{"compound": "monoclinic Sr2Pd6As", "space_group": "#12", "method": "DFT (r2SCAN)", "magnitude of CQ(As) [MHz]": 39.4, "highest-frequency As NQR line [MHz]": 21.1}
{"compound": "orthorhombic LaYSc2", "space_group": "#65", "method": "DFT (r2SCAN)", "lanthanum 5d density of states at the Fermi energy per eV per lanthanum atom": 0.80, "lanthanum 4f density of states at the Fermi energy per eV per lanthanum atom": 0.18, "yttrium 4d density of states at the Fermi energy per eV per yttrium atom": 1.07, "scandium 3d density of states at the Fermi energy per eV per scandium atom": 1.25}
{"compound": "monoclinic Hg3ZnSe2Te2", "space_group": "#6", "system": "substitutional S impurity at the Te site (next to 4 Hg), substituted fraction x = 1/8", "method": "B3LYP", "remark": "doubtful", "theoretical largest eigenvalue gap in the neighborhood of the Fermi level [eV]": 0.485, "theoretical E_LUMO − E_HOMO [eV]": 0.485}
{"compound": "monoclinic Na3PaF7", "space_group": "#8", "method": "hybrid DFT (HSE06)", "theoretical smallest valence-to-conduction band separation at the same k-point [eV]": 3.12}
{"compound": "Zn(N3)2", "space_group": "P21/c", "method": "r²SCAN and r²SCAN+rVV10", "highest polar LO phonon frequency [cm-1]": 2275}
{"compound": "B3 magnesium telluride", "system": "p-type conduction", "method": "r²SCAN + SOC", "(PF/τ)_max (300 K) [×10¹⁰ W/(m K² s)]": 8.5, "(PF/τ)_max (600 K) [×10¹⁰ W/(m K² s)]": 26, "(PF/τ)_max (900 K) [×10¹⁰ W/(m K² s)]": 50}
{"compound": "orthoenstatite-type magnesium metagermanate", "method": "r²SCAN+U, scaled to measurement", "photoluminescence (PL) emission energy of divalent manganese from r2SCAN with a Hubbard U correction [eV]": 1.83}
{"compound": "amorphous Si62B18H15C5 at 2.402 g/cm³", "method": "r²SCAN+rVV10", "remark": "a learned potential made the glass; this method failed its lab check; its conductivities tend to be low", "thermal conductivity at 300 K from Allen-Feldman theory [W m-1 K-1]": 0.695, "α(300 K) [mm²/s]": 0.352}